Computed values

* Co$_{2}$O$_{5}$Sr$_{2}$ (Pm): HSE06 computed band gap in one spin channel 3.00 eV
* Tl3AgMn2Cl9 (P-3m1): HSE06 computed band gap in one spin channel 5.11 eV
* Ba2FeSnO6 (P4/mmm): HSE06 computed band gap in one spin channel 2.26 eV
* CaO$_{8}$RbRu$_{2}$ (P$\bar{3}$m1): HSE06 computed band gap in one spin channel 3.99 eV
* AuBr$_{8}$Mn$_{2}$ (C2/m): HSE06 computed band gap in one spin channel 1.98 eV
* Ca$_{3}$Gd$_{2}$O$_{14}$Sb$_{3}$ (C2/m): HSE06 computed band gap in one spin channel 4.60 eV
* O$_{6}$Sr$_{2}$TaZn (P2$_{1}$/c): HSE06 computed band gap in one spin channel 6.26 eV
* Mn$_{2}$NiS$_{4}$ (C2/m): HSE06 computed band gap in one spin channel 2.28 eV
* Rb2PbRh3F12 (R-3m): HSE06 computed band gap in one spin channel 3.55 eV
* Na5V3Cl12 (P-62m): HSE06 computed band gap in one spin channel 6.20 eV